{"compound": "SrMnSbO6", "space_group": "P312", "method": "r2SCAN+U", "manganese site moment [μ_B]": 2.47, "oxygen site moment [μ_B]": -0.13}
{"compound": "MnSiF6", "space_group": "R-3", "method": "r2SCAN+U", "remark": "without LO-TO splitting", "highest phonon wavenumber at q = 0 (without LO–TO splitting) [cm-1]": 707}
{"compound": "Cu3Zn2Ga", "space_group": "P3m1", "method": "r2SCAN, from the Fermi surface", "mean free-carrier plasma frequency ωpl [eV]": 4.03}
{"compound": "Ru4Pt3", "space_group": "R-3m", "method": "DFT-r2SCAN", "average volume per atom [Å3/atom]": 14.3}
{"compound": "InAu2Sb", "space_group": "Pm", "method": "DFT-PBEsol", "average volume per atom [Å3/atom]": 21.4}
{"compound": "Sr3WO6", "space_group": "Cc", "system": "neutral O vacancy, site 4a at 0.34 0.24 0.17, O-rich", "method": "DFT-r2SCAN", "unrelaxed defect formation energy [eV]": 6.26, "change in total magnetization [μ_B]": 0.0}
{"compound": "Ag4PoSe", "space_group": "Amm2", "method": "DFT-r2SCAN", "solar-weighted absorptance of an optically thick sample [%]": 63, "visible light transmittance of a 10 nm film [%]": 42, "width of the hyperbolic region [eV]": 0.00, "avg. Im ε_inter for λ from 800 to 2500 nm": 10}
{"compound": "DyNi(SO4)(OH)3", "space_group": "Pnma", "method": "r2SCAN+U shifted to the HSE06 gap", "refractive index in the long-wavelength limit": 1.70, "ion-clamped dielectric constant": 2.88, "RI at 589 nm": 1.71, "optical anisotropy Δn in the long-wavelength limit": 0.019, "Δn at 589 nm": 0.020, "Abbe number (νd)": 67}